* AlTi4N3 (space group P63/mmc): r²SCAN + spin-orbit coupling (remark: The undoped crystal's own electrons and holes change the coefficient by 10 μV/K or more up to 10²¹ per cm³ at 300 K, up to 10²¹ at 600 K and up to 10²¹ at 900 K, and the second set's often at heavier doping and lower temperature too. Those values, of which some even have their sign reversed, hang on the overlap, and on giving electrons and holes the same relaxation time. r2SCAN can close a real gap. HSE06 gives these bands no gap) undoped Seebeck coefficient (600 K) -30 μV/K, undoped Seebeck coefficient (900 K) -42 μV/K
* Ba2SrIn2As4 (space group C2/m): r²SCAN + spin-orbit coupling (remark: The undoped crystal's own electrons and holes change the coefficient by 10 μV/K or more up to 10¹⁸ per cm³ at 600 K and up to 10¹⁹ at 900 K, and the second set's often at heavier doping and lower temperature too. Those values, of which some even have their sign reversed, hang on the gap, and on giving electrons and holes the same relaxation time. r2SCAN usually makes a gap too narrow. HSE06 gives these bands a gap of 0.73 eV) undoped Seebeck coefficient (third, 300 K) 86 μV/K, undoped Seebeck coefficient (third, 600 K) 64 μV/K, undoped Seebeck coefficient (third, 900 K) 46 μV/K
* WMo2Te6 (space group P3m1): r²SCAN + spin-orbit coupling (remark: The undoped crystal's own electrons and holes change the coefficient by 10 μV/K or more up to 10¹⁸ per cm³ at 600 K and up to 10¹⁹ at 900 K, and the second set's often at heavier doping and lower temperature too. Those values hang on the gap, and on giving electrons and holes the same relaxation time. r2SCAN usually makes a gap too narrow. HSE06 gives these bands a gap of 0.87 eV) undoped Seebeck coefficient (600 K) 19 μV/K
* MgHgS2 (space group R3m): r²SCAN + spin-orbit coupling (remark: The undoped crystal's own electrons and holes change the coefficient by 10 μV/K or more up to 10¹⁸ per cm³ at 900 K, and the second set's often at heavier doping and lower temperature too. Those values hang on the gap, and on giving electrons and holes the same relaxation time. r2SCAN usually makes a gap too narrow. HSE06 gives these bands a gap of 1.68 eV) undoped Seebeck coefficient (a, 600 K) -578 μV/K, undoped Seebeck coefficient (a, 900 K) -368 μV/K, undoped Seebeck coefficient (c, 600 K) -913 μV/K, undoped Seebeck coefficient (c, 900 K) -624 μV/K
* silver gallium telluride AgGaTe$_{2}$ (space group P$\bar{4}$m2): HSE06 + spin-orbit coupling undoped Seebeck coefficient (300 K) -311 μV/K, undoped Seebeck coefficient (600 K) -216 μV/K, undoped Seebeck coefficient (900 K) -169 μV/K
* alpha-Mg$_{3}$Bi$_{2}$: HSE06 + spin-orbit coupling undoped Seebeck coefficient (300 K) -35 μV/K, undoped Seebeck coefficient (600 K) -60 μV/K, undoped Seebeck coefficient (900 K) -76 μV/K
* SrCaS6 (space group C2): r²SCAN + spin-orbit coupling undoped Seebeck coefficient (best conducting, 600 K) 321 μV/K, undoped Seebeck coefficient (best conducting, 900 K) 237 μV/K, undoped Seebeck coefficient (second, 600 K) -26 μV/K, undoped Seebeck coefficient (second, 900 K) 81 μV/K, undoped Seebeck coefficient (third, 600 K) 629 μV/K, undoped Seebeck coefficient (third, 900 K) 467 μV/K
* Cd$_{2}$Sn$_{2}$Sb$_{3}$As (space group C2): HSE06 + spin-orbit coupling undoped Seebeck coefficient (third, 300 K) -104 μV/K, undoped Seebeck coefficient (third, 600 K) -83 μV/K, undoped Seebeck coefficient (third, 900 K) -78 μV/K
* InSbS (space group C2/m): HSE06 + spin-orbit coupling undoped Seebeck coefficient (best conducting, 900 K) -136 μV/K, undoped Seebeck coefficient (second, 900 K) -437 μV/K, undoped Seebeck coefficient (third, 900 K) -658 μV/K
* Ga3PTe3 (space group Cm): HSE06 + spin-orbit coupling undoped Seebeck coefficient (best conducting, 600 K) 59 μV/K, undoped Seebeck coefficient (best conducting, 900 K) 57 μV/K, undoped Seebeck coefficient (second, 300 K) -478 μV/K, undoped Seebeck coefficient (second, 600 K) -347 μV/K, undoped Seebeck coefficient (second, 900 K) -306 μV/K
* In$_{2}$TeSe (space group P$\bar{6}$m2): HSE06 + spin-orbit coupling undoped Seebeck coefficient (a, 300 K) -815 μV/K, undoped Seebeck coefficient (a, 600 K) -432 μV/K, undoped Seebeck coefficient (a, 900 K) -300 μV/K, undoped Seebeck coefficient (c, 600 K) 25 μV/K
* HfZrTiNi2Pd2As4 (space group Pm): HSE06 + spin-orbit coupling undoped Seebeck coefficient (third, 300 K) -6 μV/K, undoped Seebeck coefficient (third, 600 K) -16 μV/K, undoped Seebeck coefficient (third, 900 K) -32 μV/K
* Sn$_{5}$TeS$_{4}$ (space group C2/m): r²SCAN + spin-orbit coupling (remark: The undoped crystal's own electrons and holes change the coefficient by 10 μV/K or more up to 10¹⁹ per cm³ at 300 K, up to 10¹⁹ at 600 K and up to 10²⁰ at 900 K, and the second set's often at heavier doping and lower temperature too. Those values hang on the gap, and on giving electrons and holes the same relaxation time. r2SCAN can close a real gap. HSE06 gives these bands no gap) undoped Seebeck coefficient (300 K) -27 μV/K, undoped Seebeck coefficient (600 K) -4 μV/K
* orthorhombic inverse perovskite Sr$_{3}$SiO: r²SCAN + spin-orbit coupling (remark: The undoped crystal's own electrons and holes change the coefficient by 10 μV/K or more up to 10¹⁸ per cm³ at 600 K and up to 10¹⁹ at 900 K, and the second set's often at heavier doping and lower temperature too. Those values hang on the gap, and on giving electrons and holes the same relaxation time. r2SCAN usually makes a gap too narrow. HSE06 gives these bands a gap of 0.71 eV) undoped Seebeck coefficient (300 K) -66 μV/K, undoped Seebeck coefficient (600 K) 7 μV/K, undoped Seebeck coefficient (900 K) -1 μV/K
* Zn2Sn2Sb3As (space group C2): HSE06 + spin-orbit coupling undoped Seebeck coefficient (best conducting, 300 K) -251 μV/K, undoped Seebeck coefficient (best conducting, 600 K) -141 μV/K, undoped Seebeck coefficient (best conducting, 900 K) -107 μV/K, undoped Seebeck coefficient (second, 300 K) -439 μV/K, undoped Seebeck coefficient (second, 600 K) -222 μV/K, undoped Seebeck coefficient (second, 900 K) -151 μV/K
* NbSe$_{2}$Br$_{2}$ (space group C2/m): r²SCAN + spin-orbit coupling (remark: The undoped crystal's own electrons and holes change the coefficient by 10 μV/K or more up to 10¹⁹ per cm³ at 900 K, and the second set's often at heavier doping and lower temperature too. Those values, of which some even have their sign reversed, hang on the gap, and on giving electrons and holes the same relaxation time. r2SCAN usually makes a gap too narrow. HSE06 gives these bands a gap of 1.73 eV) undoped Seebeck coefficient (600 K) -478 μV/K, undoped Seebeck coefficient (900 K) -376 μV/K
* Cu$_{2}$SiSe$_{2}$S (space group Cmc2$_{1}$): r²SCAN + spin-orbit coupling (remark: The undoped crystal's own electrons and holes change the coefficient by 10 μV/K or more up to 10¹⁸ per cm³ at 900 K, and the second set's often at heavier doping and lower temperature too. Those values hang on the gap, and on giving electrons and holes the same relaxation time. r2SCAN usually makes a gap too narrow. HSE06 gives these bands a gap of 1.87 eV) undoped Seebeck coefficient (600 K) -290 μV/K, undoped Seebeck coefficient (900 K) -163 μV/K
* NbOI$_{2}$ (space group C2): HSE06 + spin-orbit coupling undoped Seebeck coefficient (best conducting, 900 K) -958 μV/K, undoped Seebeck coefficient (second, 900 K) -9 μV/K, undoped Seebeck coefficient (third, 900 K) 784 μV/K
* BaInAsO (space group Pmc21): r²SCAN + spin-orbit coupling (remark: The undoped crystal's own electrons and holes change the coefficient by 10 μV/K or more up to 10¹⁸ per cm³ at 600 K and up to 10¹⁹ at 900 K, and the second set's often at heavier doping and lower temperature too. Those values hang on the gap, and on giving electrons and holes the same relaxation time. r2SCAN usually makes a gap too narrow. HSE06 gives these bands a gap of 1.08 eV) undoped Seebeck coefficient (600 K) -216 μV/K, undoped Seebeck coefficient (900 K) -154 μV/K
* GaTe (space group R3m): r²SCAN + spin-orbit coupling (remark: The undoped crystal's own electrons and holes change the coefficient by 10 μV/K or more up to 10¹⁸ per cm³ at 600 K and up to 10¹⁹ at 900 K, and the second set's often at heavier doping and lower temperature too. Those values hang on the gap, and on giving electrons and holes the same relaxation time. r2SCAN usually makes a gap too narrow. HSE06 gives these bands a gap of 0.87 eV) undoped Seebeck coefficient (a, 300 K) -503 μV/K, undoped Seebeck coefficient (a, 600 K) -337 μV/K, undoped Seebeck coefficient (a, 900 K) -274 μV/K, undoped Seebeck coefficient (c, 300 K) 447 μV/K, undoped Seebeck coefficient (c, 600 K) 231 μV/K, undoped Seebeck coefficient (c, 900 K) 171 μV/K
* lanthanum indium selenide LaInSe$_{2}$ (space group Amm2): r²SCAN + spin-orbit coupling (remark: The undoped crystal's own electrons and holes change the coefficient by 10 μV/K or more up to 10¹⁸ per cm³ at 300 K, up to 10¹⁹ at 600 K and up to 10²⁰ at 900 K, and the second set's often at heavier doping and lower temperature too. Those values hang on the gap, and on giving electrons and holes the same relaxation time. r2SCAN usually makes a gap too narrow. HSE06 gives these bands a gap of 0.32 eV) undoped Seebeck coefficient (a, 300 K) 114 μV/K, undoped Seebeck coefficient (a, 600 K) 77 μV/K, undoped Seebeck coefficient (a, 900 K) 65 μV/K, undoped Seebeck coefficient (b, 300 K) -47 μV/K, undoped Seebeck coefficient (b, 600 K) 1 μV/K, undoped Seebeck coefficient (b, 900 K) 31 μV/K
* LaBi (space group Fm-3m): HSE06 + spin-orbit coupling undoped Seebeck coefficient (300 K) -10 μV/K, undoped Seebeck coefficient (600 K) -18 μV/K, undoped Seebeck coefficient (900 K) -21 μV/K
* Bi$_{4}$Se$_{5}$S (space group C2/m): r²SCAN + spin-orbit coupling (remark: The undoped crystal's own electrons and holes change the coefficient by 10 μV/K or more up to 10²⁰ per cm³ at 300 K, up to 10²¹ at 600 K and up to 10²¹ at 900 K, and the second set's often at heavier doping and lower temperature too. Those values, of which some even have their sign reversed, hang on the overlap, and on giving electrons and holes the same relaxation time. r2SCAN can close a real gap. HSE06 gives these bands a gap of 0.07 eV) undoped Seebeck coefficient (300 K) -26 μV/K, undoped Seebeck coefficient (600 K) -65 μV/K, undoped Seebeck coefficient (900 K) -74 μV/K
* Sr$_{3}$Si$_{2}$P$_{4}$ (space group C2/c): HSE06 + spin-orbit coupling undoped Seebeck coefficient (best conducting, 900 K) -820 μV/K, undoped Seebeck coefficient (second, 900 K) -413 μV/K, undoped Seebeck coefficient (third, 900 K) -232 μV/K